Calculated properties

* ordered K0.5Na0.5AgCO3 (Cm): r2SCAN meta-GGA unit cell volume 326.4 Å³, number of atoms in the cell 24
* Cs2Ag2TiS4 (P42/mcm): BEEF-vdW volume of the unit cell 537.7 Å³, number of formula units Z 2